Simulation summary

| Formula | Symmetry | Method | Remark | Magnetic moment [μB/formula unit] |
|---|---|---|---|---|
| triclinic Sb2Se5W | P-1, triclinic | r²SCAN+rVV10 | - | 0.00 |
| tetragonal CaFeGe2Ir | I-4m2, tetragonal | r2SCAN | other calculations of this phase find no net moment | 2.74 |
| rhombohedral AsHf2PdRhSn | R3m, rhombohedral | r2SCAN | - | 0.00 |
| rhombohedral HIRb2 | R-3m, rhombohedral | r²SCAN+rVV10 | - | 0.00 |
| monoclinic Ba4Cu2O7 | C2/m, monoclinic | r2SCAN | the magnetic order is undecided | 0.74 |
| RbNb6Se8 | P-3 | r²SCAN+rVV10 | - | 0.00 |
| orthorhombic S5Sb2Te | Cmcm, orthorhombic | HSE06+D3 | - | 0.00 |
| orthorhombic BaNiO2 | I212121, orthorhombic | r²SCAN+U | - | 0.00 |
| orthorhombic Ca2Ge3Pd4 | Cmce, orthorhombic | r2SCAN | - | 0.00 |
| triclinic BaIr2O5 | P-1, triclinic | r2SCAN | - | 0.00 |
| NaCa2YO4 | I4/mmm | r2SCAN | - | 0.00 |
| orthorhombic F5GaNi | Immm, orthorhombic | PBEsol+U | other calculations of this phase find no net moment | 2.00 |